Simulation summary

At the HSE06 + SOC level, CaSn5Te6 [C2/m] shows a thermoelectric power of the undoped crystal along its least conducting principal axis at room temperature of 6 μV K⁻¹, a thermoelectric power of the undoped crystal along its least conducting principal axis at 600 K of -3 μV K⁻¹ and a thermoelectric power of the undoped crystal along its least conducting principal axis at 900 K of 100 μV K⁻¹.
At the HSE06 + SOC level, holes in defect chalcopyrite HgGa2Te4 [I-4, no. 82] shows a maximum power factor divided by relaxation time at room temperature with a Seebeck coefficient magnitude of at least 100 μV/K of 4.0 ×10¹⁰ W/(m K² s) and a maximum power factor divided by relaxation time at 600 K with a Seebeck coefficient magnitude of at least 100 μV/K of 19 ×10¹⁰ W/(m K² s).
At the r²SCAN level, Pr2CuO4 [Cmce, no. 64] shows an electron effective mass along the a axis of 1.1 m0 and an effective mass of electrons along the crystallographic c axis of 1.3 m0.
According to HSE, CaY2Au2AgIn3 [Ima2, no. 46] (remark: doubtful: it includes the strain energy of another functional's geometry) has a total-energy difference E − E(ordered Amm2) of -5.474 meV/atom.
According to r²SCAN, Ti2Pd3Au [P4mm, no. 99] has an average QTAIM atomic volume of Ti of 9.6 Å3, an average QTAIM atomic volume of Pd of 18.0 Å3 and an average QTAIM atomic volume of Au of 20.2 Å3.
According to r²SCAN, PrB2C2 [P4/mbm, no. 127] has a ħΩ_p of 5.1 eV, a Fermi velocity vF (rms) of 0.78 ×10⁶ m/s, a total DOS at the Fermi level (both spins) of 0.19 per eV per atom, a λe-ph of 0.43, an electron-phonon coupling parameter for transport of 0.46 and an energy below which phonons contribute 50% of the transport coupling constant λtr of 36 meV.
At the PET-OMAD-S (machine-learned potential) level, HgZn3Te4 [P3m1] shows a C44 of 16.06 GPa, an isotropic Poisson ratio (VRH) of 0.321, a longitudinal wave velocity of the polycrystalline aggregate of 3.328 km s⁻¹, a polycrystalline transverse sound velocity of 1.709 km s⁻¹ and a Debye characteristic temperature from elastic data of 184.2 K.
At the r²SCAN level, La2TiPt4Ga3 [P-4m2] shows a Drude plasma frequency of 3.06 eV, a √⟨v_F²⟩ of 3.33 ×10⁵ m/s, a bulk resistivity × electron mean free path of 18.7 ×10⁻¹⁶ Ω m², an ωp,min of 1.26 eV, a largest principal value of ωp of 3.64 eV and a ρ0λ along the best axis of 13.2 ×10⁻¹⁶ Ω m².